## cubic potassium aluminate
DFT-PBEsol results
cell volume V (32 atoms): 513.8 Å³

## magnesium beryllium aluminum boride (MgBeAlB$_{13}$) (C2/m)
DFT (r2SCAN) results
volume of the conventional unit cell (64 atoms): 510.7 Å³

## aluminum vanadium oxide (Al$_{4}$V$_{2}$O$_{9}$) (P-3c1)
r2SCAN+U results
cell volume: 271.8 Å³
number of atoms in the cell: 30
volume per atom: 9.060 Å³

## Fe$_{2}$MnSn intermetallic (Cmcm)
DFT (r2SCAN) results
unit cell volume: 234.4 Å³
number of atoms in the cell: 16
volume per atom: 14.65 Å³

## calcium yttrium nickel arsenide (CaYNi$_{2}$As$_{2}$) (P-3m1)
PET-OMat-S (machine-learned potential) results
cell volume: 113.9 Å³
number of atoms in the cell: 6

## Li$_{8}$Sn intermetallic (I4/mmm)
DFT-PBEsol results
unit cell volume (18 atoms): 342.6 Å³

## NaLiZnTe2 (I-4m2)
DFT (LDA) results
conventional cell volume (Z = 2): 244.2 Å³

## hafnium tin oxide (Hf$_{3}$SnO$_{8}$) (P-4m2)
DFT-PBEsol results
unit cell volume: 132.5 Å³
number of formula units Z: 1

## wurtzite indium(III) antimonide (P6$_{3}$mc)
r2SCAN+rVV10 results
unit cell volume (Z = 2): 139.0 Å³

## TiCo$_{2}$ intermetallic (P6$_{3}$/mmc)
DFT-PBEsol results
volume of the unit cell: 141.9 Å³
number of atoms in the cell: 12
volume per atom: 11.82 Å³

## Hf$_{2}$MoFe intermetallic (Fm-3m)
DFT-PBEsol results
cell volume: 260.7 Å³
number of atoms in the cell: 16

## Y$_{4}$N$_{2}$Te$_{2}$S (C2/m)
DFT (r2SCAN) results
cell volume: 437.0 Å³
number of atoms in the cell: 18